## Au4SnSiBi4 (Pm), +1.5% biaxial strain in the (001) plane
DFT-PBEsol results
remark: doubtful
strain energy: 1.947 meV/atom